Simulation summary

Rb5AuI4 (rubidium gold iodide) in #139 / r2SCAN+rVV10 shifted to the HSE06 gap / onset of direct absorption at 1 per μm: 3.52 eV / theoretical onset above band gap: 0.00 eV / onset of direct absorption at 10 per μm: 4.27 eV / direct absorption at 589 nm: 0.00 per μm / efficiency of an ideal solar cell 0.5 μm thick by direct absorption: 1.2 %
C8H15ClN4O3 in #2 / r2SCAN+rVV10 shifted to the HSE06 gap / onset of direct absorption at 1 per μm: 3.35 eV / theoretical onset above band gap: 0.08 eV / onset of direct absorption at 10 per μm: 3.35 eV / direct absorption at 589 nm: 0.00 per μm / efficiency of an ideal solar cell 0.5 μm thick by direct absorption: 1.9 %
RaPuCl6 in R-3 / r2SCAN+rVV10 shifted to the HSE06 gap / onset of direct absorption at 1 per μm: 2.94 eV / theoretical onset above band gap: 0.11 eV / onset of direct absorption at 10 per μm: 4.01 eV / direct absorption at 589 nm: 0.00 per μm / efficiency of an ideal solar cell 0.5 μm thick by direct absorption: 3.0 %
Rb4CaCl6 in R-3c / r2SCAN+rVV10 shifted to the HSE06 gap / onset of direct absorption at 1 per μm: 6.48 eV / theoretical onset above band gap: 0.03 eV / onset of direct absorption at 10 per μm: 7.32 eV / direct absorption at 589 nm: 0.00 per μm / efficiency of an ideal solar cell 0.5 μm thick by direct absorption: 0.0 %
Cs2NiH4 in I4/mmm / r2SCAN shifted to the HSE06 gap / onset of direct absorption at 1 per μm: 2.89 eV / theoretical onset above band gap: 0.15 eV / onset of direct absorption at 10 per μm: 3.55 eV / direct absorption at 589 nm: 0.00 per μm / efficiency of an ideal solar cell 0.5 μm thick by direct absorption: 5.5 %
BiFe(SeO3)3 in #19 / r2SCAN+U shifted to the HSE06 gap / onset of direct absorption at 1 per μm: 3.64 eV / theoretical onset above band gap: 0.06 eV / onset of direct absorption at 10 per μm: 3.80 eV / direct absorption at 589 nm: 0.00 per μm / efficiency of an ideal solar cell 0.5 μm thick by direct absorption: 0.7 %
C11H16Cl2N2OPd in #5 / r2SCAN+rVV10 shifted to the HSE06 gap / onset of direct absorption at 1 per μm: 4.43 eV / theoretical onset above band gap: 0.45 eV / onset of direct absorption at 10 per μm: 5.01 eV / direct absorption at 589 nm: 0.00 per μm / efficiency of an ideal solar cell 0.5 μm thick by direct absorption: 0.0 %